DFT results

Q: What does r²SCAN give for AgAsF6 [No. 148]?
A: The F_vib including zero-point energy at 50 K is 56 meV atom⁻¹, the F_vib including zero-point energy at 100 K is 51 meV atom⁻¹, the F_vib including zero-point energy at 200 K is 33 meV atom⁻¹, the F_vib including zero-point energy at 298 K is 7 meV atom⁻¹, the F_vib including zero-point energy at 600 K is -109 meV atom⁻¹ and the F_vib including zero-point energy at 1000 K is -320 meV atom⁻¹.